Computed values

Compound, Space group, Method, Remark, Enthalpy of mixing ΔH_mix from the I-4m2 end members Zn₅In₂Se₈ and Zn₅In₂Te₈ [meV per atom]
Zn₅In₂Te₄Se₄, C2, r²SCAN0, doubtful: it includes the strain energy of another functional's geometry, 19.71